Simulation summary

According to DFT (LDA), SnSiGe2O8 (P-1) has a unit-cell volume of 111.8 Å³, a number of formula units Z of 1 and a volume per atom of 9.318 Å³.

According to DFT-PBEsol, orthorhombic Re₃Fe₃Ga₂ (Pmmm, orthorhombic) has a unit-cell volume (Z = 1) of 104.4 Å³.

According to MS-B86bl, tetragonal LuYRu₂Si₂ (P4mm, tetragonal) has a unit-cell volume (6 atoms) of 112.6 Å³.

According to PET-OMat-S (machine-learned potential), monoclinic NbVSn₂S₆Se₂ (Cm, monoclinic) has a unit-cell volume (Z = 2) of 574.3 Å³.